Computed values

La2Ti3VO10 (I-4m2) by r2SCAN meta-GGA -> total magnetic moment per atom 0.00 μB/atom
Mn22RuB6 (Cm) by r2SCAN meta-GGA -> total magnetic moment per atom 0.28 μB/atom
TmTe (Fm-3m) by r2SCAN meta-GGA (remark: 4f moments left out) -> total magnetic moment per atom 0.00 μB/atom
Cu3V (I4/mmm), on the lattice of VNi3 by optPBE-vdW -> total magnetic moment per atom 0.39 μB/atom
Rh5NiSe8 (F-43m) by r2SCAN meta-GGA -> total magnetic moment per atom 0.00 μB/atom
K2Sn2O3 (C2/m) by r²SCAN+rVV10 -> total magnetic moment per atom 0.00 μB/atom
CeTe3 (Cmcm) by PBE+D3 (remark: in its own antiferromagnetic order) -> total magnetic moment per atom 0.00 μB/atom
ordered ZnTe0.8Se0.2 (R3m) by r2SCAN meta-GGA -> total magnetic moment per atom 0.00 μB/atom
Co3CuCa2Sr2O12 (Pm) by r²SCAN+U -> total magnetic moment per atom 0.38 μB/atom
Y6MnSb2 (P-62m) by r²SCAN+rVV10 -> total magnetic moment per atom 0.15 μB/atom
Ba2LuO4 (I4/mmm) by r2SCAN meta-GGA -> total magnetic moment per atom 0.14 μB/atom
Fe3P (I-4) by PBE+D3 -> total magnetic moment per atom 1.34 μB/atom; vs observed: saturation moment per atom 1.38 μB